- AgMnO2 in C2/m: r2SCAN+U constant-volume heat capacity (Cv, 50 K) 17.6 J/(mol K), constant-volume heat capacity (Cv, 100 K) 37.2 J/(mol K), constant-volume heat capacity (Cv, 200 K) 65.2 J/(mol K), constant-volume heat capacity (Cv, 298 K) 79.6 J/(mol K), constant-volume heat capacity (Cv, 600 K) 93.6 J/(mol K), constant-volume heat capacity (Cv, 1000 K) 97.6 J/(mol K)
- CaMg2O8P2 in P-3: r2SCAN constant-volume heat capacity (Cv, 50 K) 34 J/(mol K), constant-volume heat capacity (Cv, 100 K) 88 J/(mol K), constant-volume heat capacity (Cv, 200 K) 165 J/(mol K), constant-volume heat capacity (Cv, 298 K) 213 J/(mol K), constant-volume heat capacity (Cv, 600 K) 281 J/(mol K), constant-volume heat capacity (Cv, 1000 K) 307 J/(mol K)